VMo₂AlC₂ [P6₃/mmc, #194] by r2SCAN => unit cell volume 141.0 Å³, number of atoms in the cell 12
PbSrZrSnO6 [F-43m] by r2SCAN+rVV10 => unit cell volume (Z = 4) 550.5 Å³